Calculated properties

[r2SCAN+U] Li3YMo2O6 in C2/m: theoretical band gap = 3.71 eV
[r2SCAN] Rb2BiH in Cmcm: energy of formation = -0.35 eV/atom
[r2SCAN] TaNbS in P4/nmm: width of the hyperbolic range of photon energy = 0.00 eV, chroma C* = 8, lightness L* = 77, redness a* = 0.00, yellowness b* = 8, least plasma energy over polarisations = 2.19 eV
[r2SCAN] Li2CdB2 in P-6m2: volume = 13.0 Å³/atom
[r2SCAN+D4] Hg2SO4 in P2/c: mean electron mass = 0.41 m_e
[LDA] Heusler ZrNi2In in Fm-3m: volume = 14.6 Å³/atom
[PBE+D3(BJ)] SiC in P3m1, biaxially strained by +1.5% in the (0001) plane: energy relative to the unstrained cell = 8.129 meV/atom, mean in-plane stress, positive in tension = 7.908 GPa
[PET-OMat-S (machine-learned potential)] HgZnAs in F-43m: lowest optical phonon at the zone centre (negative if imaginary) = 40.03 cm⁻¹